Simulation summary

Formula	Space group	Method	Shortest Rh–Bi bond length [angstrom]	Shortest Ba–Rh bond length [angstrom]
BaRhBi	C2/m, #12	r2SCAN+rVV10	2.68	3.11